Computed values

Calculations on NbRuSb(100) [F-43m] deposited on Ba5Sb4(100) [Cmce] with r2SCAN+rVV10 with HSE06 band edges yield a valence-band offset (NbRuSb minus Ba5Sb4) of -0.18 eV and a conduction-band offset (NbRuSb minus Ba5Sb4) of 0.10 eV.

Calculations on Tl2NiPd3Se6 (space group P-3m1) with r2SCAN yield a magnetization M of 0.0 μB per atom.